Calculated properties

We ran r²SCAN with spin–orbit coupling on holes in LaInTeO$_6$ (#163) (remark: The holes are so heavy that they may hop rather than move in bands, which the calculation assumes) and found that its Seebeck coefficient at 300 K (doping 1e+18 per cm³) is 775 μV/K, its Seebeck coefficient at 300 K (doping 1e+19 per cm³) is 576 μV/K, its Seebeck coefficient at 300 K (doping 1e+20 per cm³) is 378 μV/K and its Seebeck coefficient at 300 K (doping 1e+21 per cm³) is 183 μV/K.
We ran HSE06 with spin–orbit coupling on holes in ullmannite-type BiIrSe and found that its Seebeck coefficient at 300 K (doping 1e+18 per cm³) is 513 μV/K, its Seebeck coefficient at 300 K (doping 1e+19 per cm³) is 316 μV/K, its Seebeck coefficient at 300 K (doping 1e+20 per cm³) is 139 μV/K and its Seebeck coefficient at 300 K (doping 1e+21 per cm³) is 39 μV/K.
We ran HSE06 with spin–orbit coupling on holes in In$_2$AlP$_3$ (#119) and found that its Seebeck coefficient at 300 K (doping 1e+18 per cm³) is 468 μV/K, its Seebeck coefficient at 300 K (doping 1e+19 per cm³) is 279 μV/K, its Seebeck coefficient at 300 K (doping 1e+20 per cm³) is 125 μV/K and its Seebeck coefficient at 300 K (doping 1e+21 per cm³) is 50 μV/K.
When holes in BaAgRhF$_6$ (#149) is calculated with HSE06 with spin–orbit coupling (remark: The holes are so heavy that they may hop rather than move in bands, which the calculation assumes), the Seebeck coefficient at 300 K (doping 1e+18 per cm³) is 849 μV/K, the Seebeck coefficient at 300 K (doping 1e+19 per cm³) is 651 μV/K, the Seebeck coefficient at 300 K (doping 1e+20 per cm³) is 452 μV/K and the Seebeck coefficient at 300 K (doping 1e+21 per cm³) is 252 μV/K.
We ran HSE06 with spin–orbit coupling on electrons in chalcopyrite GaAlN$_2$ and found that its Seebeck coefficient at 300 K (doping 1e+18 per cm³) is -323 μV/K, its Seebeck coefficient at 300 K (doping 1e+19 per cm³) is -144 μV/K and its Seebeck coefficient at 300 K (doping 1e+20 per cm³) is -43 μV/K.
We ran HSE06 with spin–orbit coupling on holes in Ba2SiS4 (P21/m) and found that its Seebeck coefficient at 300 K (doping 1e+18 per cm³) is 613 μV/K, its Seebeck coefficient at 300 K (doping 1e+19 per cm³) is 416 μV/K, its Seebeck coefficient at 300 K (doping 1e+20 per cm³) is 222 μV/K and its Seebeck coefficient at 300 K (doping 1e+21 per cm³) is 58 μV/K.
When holes in Cu$_2$B$_2$Se$_3$S (#5) is calculated with r²SCAN with spin–orbit coupling, the Seebeck coefficient at 300 K (doping 1e+18 per cm³) is 437 μV/K, the Seebeck coefficient at 300 K (doping 1e+19 per cm³) is 246 μV/K, the Seebeck coefficient at 300 K (doping 1e+20 per cm³) is 100 μV/K and the Seebeck coefficient at 300 K (doping 1e+21 per cm³) is 62 μV/K.
When holes in CdGeO$_3$ ilmenite is calculated with r²SCAN with spin–orbit coupling, the Seebeck coefficient at 300 K (doping 1e+18 per cm³) is 807 μV/K, the Seebeck coefficient at 300 K (doping 1e+19 per cm³) is 608 μV/K, the Seebeck coefficient at 300 K (doping 1e+20 per cm³) is 411 μV/K and the Seebeck coefficient at 300 K (doping 1e+21 per cm³) is 220 μV/K.